DFT results

Calculations on Mg<sub>2</sub>Sc<sub>2</sub>Zr (No. 139) with HSE yield a minimum optical phonon frequency ω<sub>min</sub> at the Γ point (imaginary modes negative) of 126.1 cm⁻¹.
With PET-MAD-S 1.6 (machine-learned potential), we obtain for GaAl3BAs5 (R3m) an average volume per atom of 21.1 Å³ per atom.
With r²SCAN shifted to the HSE06 gap, we obtain for SrGa2Sb2O7 (R32) a direct-transition absorption onset at α = 1 × 10⁴ cm⁻¹ of 4.59 eV, a computed blueshift of the absorption onset from the bandgap of 0.27 eV, a direct-transition absorption onset at α = 10 × 10⁴ cm⁻¹ of 4.60 eV, an α<sub>dir</sub>(589 nm) of 0.00 per μm and an ideal solar cell efficiency for a 0.5 μm thick absorber with direct absorption only of 0.0 %.
Calculations on Nb<sub>5</sub>Ge<sub>3</sub> (101) on top of TaO<sub>2</sub> (100) with r²SCAN+rVV10 yield a work of separation (WoS) of 2.46 J/m2, a shortest distance across the interface of 1.99 Å and a contact potential difference Φ(film) − Φ(substrate) of -0.87 eV.